DFT results

Compound  Space group  Method  Remark  Result
tetragonal Ta9O25P  I-4, no. 82  DFT-r2SCAN  signs depend on the cell's orientation  second-harmonic coefficient (d31) -0.45 pm/V; second-harmonic coefficient (d14) 0.29 pm/V
triclinic AgPdBF6  P1, no. 1  DFT-r2SCAN  signs depend on the cell's orientation  second-harmonic coefficient (d23) 5.37 pm/V; second-harmonic coefficient (d13) 2.76 pm/V; second-harmonic coefficient (d14) -1.47 pm/V; second-harmonic coefficient (d16) -1.32 pm/V
monoclinic ScLaGe2O7  C2, no. 5  DFT-r2SCAN  signs depend on the cell's orientation  second-harmonic coefficient (d22) -0.97 pm/V; second-harmonic coefficient (d16) -0.78 pm/V; second-harmonic coefficient (d14) -0.64 pm/V; second-harmonic coefficient (d23) 0.20 pm/V
defect chalcopyrite Al2ZnTe4  -  DFT-r2SCAN  signs depend on the cell's orientation  second-harmonic coefficient (d14) 40.1 pm/V; second-harmonic coefficient (d31) -4.95 pm/V